rock-salt CdS [Fm-3m] by MACE-MPA-0 (machine-learned potential) -> unit-cell volume (8 atoms) 166.9 Å³
rhombohedral Mn3TeO6 [R-3, No. 148] by MACE-MPA-0 (machine-learned potential) (remark: not the ground state) -> unit-cell volume (hexagonal axes) 765.2 Å³, number of formula units Z 6, volume per atom 12.75 Å³
ZrRe4Si2 [Cmmm] by DFT-r2SCAN -> unit-cell volume 220.8 Å³, number of atoms in the cell 14, volume per atom 15.77 Å³
Cs3Bi3Te2SSe3 [Cm] by rMS-RPBEl -> unit-cell volume (24 atoms) 902.8 Å³